DFT results

Within SevenNet-0 (machine-learned potential), TaCoW2 (F-43m) (remark: not the ground state) is found to have a cell volume of 244.8 Å³ and a number of atoms in the cell of 16.

Within MACE-MPA-0 (machine-learned potential), Hf$_2$Mo$_2$CN (Cmmm, orthorhombic) is found to have a unit cell volume (12 atoms) of 170.8 Å³.